Simulation summary

Task: estimate the LDA result for β′-RuTa.
Answer: conventional cell volume (2 atoms) 30.28 Å³

Q: What does r2SCAN+SOC give for Pt3SiGe4 (R3m)?
A: The conventional cell volume (hexagonal axes, Z = 3) is 466.6 Å³ and the volume per atom is 19.44 Å³.

Q: What does GGA-PBEsol give for Al5Ge4InRh2Y6 (Amm2, no. 38)?
A: The conventional cell volume is 703.2 Å³ and the number of formula units Z is 2.

Task: estimate the GGA-PBEsol result for CMo4P (I422, no. 97).
Answer: conventional cell volume (12 atoms) 152.5 Å³